Calculated properties

compound  symmetry  theory  result
PrAuIn  P-62m, hexagonal  r²SCAN  states at the Fermi level per eV per atom of its element (Pr 5d) 0.72; states at the Fermi level per eV per atom of its element (Au 5d) 0.064; states at the Fermi level per eV per atom of its element (In 5s) 0.022; states at the Fermi level per eV per atom of its element (In 5p) 0.43
Y2Mg7  R-3m, rhombohedral  r²SCAN  states at the Fermi level per eV per atom of its element (Y 4d) 1.69